TaVO5 (P4/n), holes by HSE06 + spin-orbit coupling -> maximum power factor divided by relaxation time at room temperature 32 ×10¹⁰ W/(m K² s), maximum power factor divided by relaxation time at 600 K 61 ×10¹⁰ W/(m K² s), maximum power factor divided by relaxation time at 900 K 79 ×10¹⁰ W/(m K² s)
CdGaPS (R3m) by DD-RSH-CAM with spin-orbit coupling -> calculated DD-RSH-CAM minimum direct gap minus fundamental gap 0.00 eV
glassy Te47Ge34Sb19 by r2SCAN+rVV10 (remark: a learned potential made the glass) -> phonon heat capacity Cv(100 K) in the harmonic approximation 0.184 J/g·K, phonon heat capacity Cv(150 K) in the harmonic approximation 0.207 J/g·K, phonon heat capacity Cv(200 K) in the harmonic approximation 0.217 J/g·K, phonon heat capacity Cv(250 K) in the harmonic approximation 0.222 J/g·K, phonon heat capacity Cv(300 K) in the harmonic approximation 0.225 J/g·K, phonon heat capacity Cv(400 K) in the harmonic approximation 0.227 J/g·K
2D heterostructure LaOBr/SnS2 by r2SCAN+rVV10 with HSE06 band edges (remark: this method failed a lab check: barrier for holes) -> valence-band offset (SnS2 minus LaOBr) 0.523 eV
Ca2BiO2(AsO4) (Cmc21) by r2SCANh -> calculated lowest direct bandgap 4.56 eV, calculated Eg (with SOC) 4.15 eV, mass density 5.22 g cm⁻³, formation energy ΔEcp relative to the most competing phases -26 meV/atom
C4H11N2O6P (P21) by HSE06 -> calculated lowest direct bandgap 6.59 eV, calculated Eg (with SOC) 6.56 eV
CrCoB (Pnma) by r2SCAN + spin-orbit coupling -> orbital magnetic moment of cobalt with spins along c 0.016 Bohr magnetons
vanadium oxide (V2O5) (C2/m) by r2SCAN + spin-orbit coupling -> intrinsic S(900 K) along the σ_max axis 1099 μV/K, undoped Seebeck coefficient along the second-best conducting direction at 900 K -1075 μV/K, thermopower S at 900 K (undoped, direction of third-highest electrical conductivity) -317 μV/K
intermetallic Y4RhIn3 (P4/mmm) by r²SCAN -> DOS(EF) 0.49 per eV per atom
C16H13ClN2S (P-1) by r2SCAN+rVV10 -> calculated lowest direct bandgap 1.84 eV
SrYb2O4 (Pnma) by r²SCAN -> Yb spin moment magnitude (with SOC) 0.85 Bohr magnetons, total ms (with SOC) 1.83 μB per formula unit
LaHfAu2Ga2 (P-6m2), (11-20) surface, 4.4 Å film by HSE06 -> average DOS within approximately ±0.2 eV of the Fermi level 0.914 states/eV per atom
Nb5Si2Sb (I4/mcm) by r²SCAN -> bulk resistivity times mean free path along the axis where the product is largest 15.7 ×10⁻¹⁶ Ω m²
Sc2TiZn3 (P4/mmm) by r²SCAN -> Vzz at the Sc nucleus -0.77 ×10²¹ V/m², Sc-site field-gradient asymmetry parameter 0.30, abs(CQ) for Sc 4.09 MHz, highest Sc NQR frequency 0.868 MHz, Vzz at the Ti nucleus -0.92 ×10²¹ V/m², Ti-site field-gradient asymmetry parameter 0.78
MnCrB4 (P6/mmm) by HSEsol -> calculated band gap Eg 0.00 eV
intermetallic HfV2 (I4122), (001) slab, 2 V termination above Hf by r²SCAN -> E_vac − EF 3.75 eV
Ti8Sn2C3N3 (P-3m1) by r²SCAN -> plasma frequency ωp 2.98 eV, Fermi velocity vF (rms) 3.51 ×10⁵ m/s, product of electrical resistivity ρ and carrier mean free path λ 21.6 ×10⁻¹⁶ Ω m², minimum plasma frequency 1.90 eV, plasma frequency along the direction where it is highest 3.39 eV, ρλ along the most favorable axis 17.1 ×10⁻¹⁶ Ω m²
RbCuTiSe2S (Cmcm) by r²SCAN -> reflectance at a wavelength of 450 nm 25 %, reflectance at a wavelength of 550 nm 30 %, reflectance at a wavelength of 633 nm 39 %, reflectance at a wavelength of 650 nm 41 %
C20S2F14 (C2/m) by HSE06 -> calculated band gap Eg 2.68 eV
FeOsC8O8 (C2/m) by r2SCAN+rVV10 -> mean atomic volume 14.4 Å^3/atom
TmMo2O7F (P2/c) by HSE06 (remark: 4f levels left out) -> calculated lowest direct bandgap 4.58 eV
cesium sodium zirconium iodide (Cs2NaZrI6) (C2/m) by r2SCAN+rVV10 -> E_f -1.43 eV per atom
MgMn2Si4O12 (C2) by r2SCAN+U and HSE06 -> εs 7.8
tantalum chromium silicide (TaCrSi4) (C2/m) by r²SCAN -> E_f -0.26 eV per atom
tetragonal MgF2(100)/tetragonal WSi2(001) interface by r2SCAN+rVV10 (remark: an idealized interface; this method failed its lab check) -> high-frequency (clamped-ion) inverse interface capacitance 1.9 m²/F, added EOT (electronic response only) 0.6 Å
magnesium hafnium nitride (MgHf3N) (Cmcm), point defect As_{N}, 25% As doping by r2SCAN+SOC -> average DOS within approximately ±0.4 eV of the Fermi level 0.520 states/eV per atom
zinc aluminum hafnium oxide (ZnAl2HfO6) (R3) by r2SCAN+D3(BJ)-ATM -> electron effective mass m* 0.47 m₀
intermetallic Ni5Cu (P4/mmm) by r²SCAN -> lowest zone-center optical phonon frequency (negative if imaginary) 108.7 cm^-1
scandium silver selenide (Sc5AgSe8) (F-43m) by rev-vdW-DF2 -> E_f -1.52 eV per atom
potassium copper arsenide (K5CuAs2) (P63/mmc) by r2SCAN+rVV10 shifted to the HSE06 gap -> n⊥c (λ = 589 nm) 2.70, c-axis refractive index at 589 nm 3.86
Mg5CoO6 (C2/m) by r2SCAN+U -> u_rms(O) along a at 298 K 0.064 Å, root-mean-square displacement of oxygen atoms along b at 298 K 0.064 Å, O c-axis RMS displacement at 298 K 0.064 Å
Na3ScBr6 (P-31c) by r2SCAN+rVV10 -> 1D u_rms(Na) at 0 K 0.077 Å, 1D u_rms(Sc) at 0 K 0.052 Å, 1D u_rms(Br) at 0 K 0.056 Å